First-principles data

Compound  Symmetry  Theory  m_e* [m_0]
NiMn15O32  R-3m  r2SCAN+U  2.50